First-principles data

hexagonal Ba2 Ni1 Pd1 Sb2 (space group P6̄m2, no. 187)
functional: WC
total magnetic moment per atom: 0.1 Bohr magnetons per atom

Ti2Ta4C3As3 (space group C2/c)
functional: r²SCAN
As 4s-band center vs. E_F (occupied states): -12.01 eV
number of electrons in occupied 4p states per As atom: 3.7
As 4p-band center vs. E_F (occupied states): -4.08 eV

Ba4Sn2O (space group P21/m)
functional: HSE06 + spin-orbit coupling
intrinsic conductivity per relaxation time σ/τ at 300 K along the least conductive axis: 3.0 ×10¹⁸ per Ω m s
intrinsic conductivity per relaxation time σ/τ at 600 K along the least conductive axis: 4.5 ×10¹⁸ per Ω m s
intrinsic conductivity per relaxation time σ/τ at 900 K along the least conductive axis: 5.3 ×10¹⁸ per Ω m s

cubic Cd7 Hg1 Te8 (space group F4̄3m, no. 216)
functional: HSE06 + spin-orbit coupling
undoped conductivity σ divided by scattering time τ at 600 K: 0.00020 ×10¹⁸ per Ω m s
undoped conductivity σ divided by scattering time τ at 900 K: 0.0092 ×10¹⁸ per Ω m s

tetragonal Co2 Mg1 Sc3 (space group P4/mmm, no. 123)
functional: r²SCAN
total magnetic moment per atom: 0.2 Bohr magnetons per atom

tetragonal Ca2 K1 O10 Ta3 (space group P4/mmm, no. 123)
functional: r²SCAN
V/N: 14 Å³/atom

monoclinic Co1 F6 K3 (space group C2/m, no. 12)
functional: HSE
ion-clamped dielectric constant: 2.07
n: 1.44
optical birefringence: 0.008
reflectance R (hν < E_g): 0.032
α_el: 10.2 Å³ per formula unit

orthorhombic C2 Co1 Er1 (space group Amm2, no. 38)
functional: r²SCAN
percent a-axis strain at 1% volumetric strain: 0.57
percentage b-axis strain at 1% volumetric strain: 0.20
linear strain along c (%) per 1% increase in volume: 0.23